Calculations on Ba₂Sc₈In₂Ga₂O₃ (space group I4/mmm, tetragonal) with r2SCAN yield a net magnetic moment of 0.00 μB per formula unit.
With r2SCAN, we obtain for Mn₂PdAu₃ (space group Cmmm, orthorhombic) a net magnetic moment of 0.00 μB per formula unit.
With r2SCAN, we obtain for Ca₂Bi₂O₇ (space group Fd-3m, cubic) a net magnetic moment of 0.00 μB per formula unit.
Calculations on VMoCo3Ni (space group C2) with PBE (remark: doubtful; another spin order may be lower) yield a net magnetic moment of 1.67 μB per formula unit.
Calculations on Sc2Mn3RuSi4 (space group C222) with r2SCAN (remark: another spin order may be lower) yield a net magnetic moment of 8.25 μB per formula unit.
Calculations on Na₃FeIn₂O₆ (space group C2/m, monoclinic) with r²SCAN+U yield a net magnetic moment of 0.00 μB per formula unit.
Calculations on Au5SbS4 (space group P1) with r²SCAN+rVV10 yield a net magnetic moment of 0.00 μB per formula unit.
Calculations on Pu3O4Te (space group P4/mmm) with r2SCAN (remark: the magnetic order is undecided) yield a net magnetic moment of 14.0 μB per formula unit.
With r²SCAN+rVV10, we obtain for Er₃GaTe₂ (space group Immm, orthorhombic) (remark: 4f moments left out) a net magnetic moment of 0.00 μB per formula unit.
With r2SCAN, we obtain for K₆BeSi₈ (space group Pa-3, cubic) a net magnetic moment of 0.00 μB per formula unit.
Calculations on La2NiZn10 (space group I4/mmm) with PBE yield a net magnetic moment of 0.00 μB per formula unit.
With r2SCAN, we obtain for CaZrGeO₅ (space group P-1, triclinic) a net magnetic moment of 0.00 μB per formula unit.